Calculated properties

| Formula | Space group | Method | Result |
|---|---|---|---|
| Fr7Ni2Cl11 | C2/m | r2SCAN+U | volume of the unit cell (40 atoms) 1484 Å³; volume per atom 37.11 Å³ |
| CoS3V | P2_1/m | r2SCAN+rVV10 | volume of the unit cell (Z = 2) 154.5 Å³; volume per atom 15.45 Å³ |
| Zn3HgS4 | P-43m | PBEsol | volume of the unit cell 164.9 Å³; number of atoms in the cell 8 |
| TaPt3 | P21/m | BLYP | volume of the unit cell (Z = 4) 267.7 Å³ |
| L12 Cu3Pd | Pm-3m | LDA | volume of the unit cell 47.35 Å³; number of atoms in the cell 4 |
| Y3Mg3Ir2Pt | P-62m | r²SCAN | volume of the unit cell 185.9 Å³; number of atoms in the cell 9; volume per atom 20.66 Å³ |
| Sc2AsS | P63/mmc | PBEsol | volume of the unit cell 149.8 Å³; number of formula units Z 2 |
| Br8Hg3Rb2 | C2/m | r2SCAN+rVV10 | volume of the unit cell (26 atoms) 941.5 Å³ |
| Nb3S8Ta | Cmmm | MACE-MPA-0 (machine-learned potential) | volume of the unit cell (24 atoms) 490.1 Å³ |
| AlLi2NiO4 | Imma | r2SCAN+U | volume of the unit cell 258.6 Å³; number of atoms in the cell 32 |
| magnesium aluminium oxide spinel | Fd-3m | PBEsol | volume of the unit cell (Z = 8) 532.6 Å³ |
| MgZr3 | Pmmn | PBEsol | volume of the unit cell (8 atoms) 174.0 Å³ |